Computed values

With r²SCAN, we obtain for Ca₄N₂S (Cmcm) an elastic constant (C44) of 43.5 GPa, an elastic constant (C55) of 30.5 GPa and an elastic constant (C66) of 41.7 GPa.
With r2SCAN+U, we obtain for Ag2FeGaO4 (P-3m1) an elastic constant (C11) of 238 GPa, an elastic constant (C12) of 88.7 GPa, an elastic constant (C13) of 86.5 GPa, an elastic constant (C33) of 428 GPa, an elastic constant (C44) of 12.4 GPa and an elastic constant (C14) of -1.2 GPa.
With r²SCAN, we obtain for orthorhombic Cu₂GeSe₃ an elastic constant (C11) of 104 GPa, an elastic constant (C12) of 36.5 GPa, an elastic constant (C13) of 60.8 GPa, an elastic constant (C22) of 118 GPa, an elastic constant (C23) of 51.4 GPa and an elastic constant (C33) of 89.8 GPa.
With r²SCAN, we obtain for TaVSi (P-62m) an elastic constant (C11) of 373 GPa, an elastic constant (C12) of 118 GPa, an elastic constant (C13) of 147 GPa, an elastic constant (C33) of 304 GPa and an elastic constant (C44) of 154 GPa.
Calculations on CuIn₂Ga₈ (P4/mmm) with r²SCAN yield an elastic constant (C11) of 87.7 GPa, an elastic constant (C12) of 48.4 GPa, an elastic constant (C13) of 36.8 GPa, an elastic constant (C33) of 61.4 GPa, an elastic constant (C44) of 6.6 GPa and an elastic constant (C66) of 8.7 GPa.
Calculations on ScRh₂Si (Cmcm) with r²SCAN yield an elastic constant (C44) of 71.9 GPa, an elastic constant (C55) of 79.6 GPa and an elastic constant (C66) of 93.3 GPa.
Calculations on Cu₂Sb₂Se₅ (C2/m) with r2SCAN+rVV10 yield an elastic constant (C11) of 28.8 GPa, an elastic constant (C12) of 20.8 GPa, an elastic constant (C13) of 23.8 GPa, an elastic constant (C22) of 72.7 GPa, an elastic constant (C23) of 43.9 GPa and an elastic constant (C33) of 81.0 GPa.
Calculations on Te₃Se (C2/m) with r2SCAN+rVV10 yield an elastic constant (C46) of 15.5 GPa.